First-principles data

strontium magnesium oxide (Sr4MgO5) (I4/mmm, no. 139); r2SCAN; unit cell volume: 320.0 Å³; number of formula units Z: 2; volume per atom: 16.00 Å³
intermetallic ZrNi2Ag3 (P6/mmm, no. 191); r2SCAN+rVV10; unit cell volume (6 atoms): 97.94 Å³